PBEsol+DMFT predicts that AgNiBa2As2 (space group P-6m2) has an electronic heat capacity coefficient γ of 17.442 mJ/(mol K²).
PBEsol+DMFT gives WV (space group Fd-3m) (-0.75% biaxial strain in the (111) plane) an electronic heat capacity coefficient γ of 5.412 mJ/(mol K²).
PBEsol+DMFT gives Cu5Ni (space group P-3m1) an electronic heat capacity coefficient γ of 8.910 mJ/(mol K²).
PBEsol+DMFT predicts that CoMn8 (space group I4/mmm) (remark: not the ground state) has an electronic heat capacity coefficient γ of 63.639 mJ/(mol K²).
PBEsol+DMFT gives TaTiCo2 (space group Pmmm) (3 + 3 superlattice) an electronic heat capacity coefficient γ of 21.604 mJ/(mol K²).
PBEsol+DMFT predicts that Ga2CdNb (space group P4/mmm) has an electronic heat capacity coefficient γ of 6.824 mJ/(mol K²).
PBEsol+DMFT gives V2Se (space group P4/nmm) an electronic heat capacity coefficient γ of 7.614 mJ/(mol K²).
PBEsol+DMFT predicts that Co2PtPdSi2 (space group P-4m2) has an electronic heat capacity coefficient γ of 10.206 mJ/(mol K²).
PBEsol+DMFT gives PdNbSi (space group Pnma) an electronic heat capacity coefficient γ of 4.461 mJ/(mol K²).
PBEsol+DMFT gives CrCo8 (space group I4/mmm) an electronic heat capacity coefficient γ of 69.435 mJ/(mol K²).
PBEsol+DMFT predicts that the (010) surface of Ti3Sn (space group Cmcm) (5.2 Å film) has an electronic heat capacity coefficient γ of 31.664 mJ/(mol K²).
PBEsol+DMFT gives the (110) Ni2LiSi surface (space group Fm-3m) (3.9 Å film) an electronic heat capacity coefficient γ of 4.516 mJ/(mol K²).